Calculations on CuGa2PSe2 (I-4m2) (on the lattice of CuIn2PSe2) with HISS yield a calculated VBM–CBM gap of 0.97 eV.